Simulation summary

r2SCAN meta-GGA predicts that H₈MoNa₃ in I4̄2m has an in-plane (ab) electron effective mass of 10 m₀ and a me* along c of 6.6 m₀.
WC gives HNSr₂ (101̄0) in R3̄m (5.4 Å film) a surface electron affinity χ of 2.09 eV.
r2SCAN+rVV10 predicts that Ce₃S₈Tl₃U in R3̄m has an electron effective mass m* of 6.70 m₀.
PBEsol+SOC predicts that ordered EuMg₀.₅Zn₀.₅Al₃ in C222 has a net spin moment of 1.38 Bohr magnetons per atom.
r2SCAN meta-GGA gives Al₈Fe₄Yb in I4/mmm an ytterbium 5d density of states at the Fermi energy per eV per ytterbium atom of 0.40, an ytterbium 4f density of states at the Fermi energy per eV per ytterbium atom of 1.31, an iron 3d density of states at the Fermi energy per eV per iron atom of 0.83 and an aluminum 3p density of states at the Fermi energy per eV per aluminum atom of 0.18.
r2SCAN meta-GGA predicts that AuCaH₃ in R3m has an E_form of -0.34 eV per atom.
DFT (PBEsol) predicts that Ag2CdZrS4 in I-42m (-0.5% biaxial strain in the (100) plane) has a mean atomic volume of 23.6 Å3/atom.
r2SCAN meta-GGA predicts that As₂MnRh in P3̄m1 has a plasma energy of 4.78 eV, a Fermi-surface rms average of vF of 6.55 ×10⁵ m/s, a ρ0 × λ of 15.4 ×10⁻¹⁶ Ω m², a minimum plasma frequency of 4.39 eV, a max. plasma freq. of 4.96 eV and a ρλ product along the best axis of 14.4 ×10⁻¹⁶ Ω m².